## Ni3Si4 (11-20) surface in R-3m, 3.6 Å thin film
r²SCAN results
work function: 4.80 eV

## Fe5Ge in P-3m1
r2SCAN with spin–orbit coupling results
magnetocrystalline anisotropy coefficient: 1.41 MJ/m³
magnetic anisotropy energy (MAE): 0.13 meV per magnetic atom
μ₀H_a: 1.7 T
magnetic hardness parameter √(K/(μ₀M_s²)): 0.64
upper limit of the energy product: 871 kJ/m³
magnetic polarization J (spin only): 2.09 T

## Al7CuLa2 in P-4m2
r²SCAN results
Bader partial charge averaged over La sites: 1.35 e
Bader partial charge averaged over Cu sites: -1.11 e
Bader partial charge averaged over Al sites: -0.23 e

## YC2 on AlGaN2(0001)
r2SCAN with HSE06 band edges results
remark: this method failed its lab check
electron injection barrier: 1.06 eV
hole injection barrier: 3.12 eV